Mg₂BaLi₂Ge₂ (space group R3̄m, no. 166); r2SCAN (remark: metallic, and in good metals electrons carry most of the heat); Wiedemann–Franz estimate of the electron thermal conductivity in PBEsol at 300 K: 10 W/(m K); ratio of bulk modulus to shear modulus: 1.22; longitudinal wave velocity: 4.86 km/s; transverse speed of sound: 3.04 km/s; mean sound speed: 3.35 km/s; Debye characteristic temperature: 352 K; minimum lattice thermal conductivity κ_min: 0.76 W/(m K)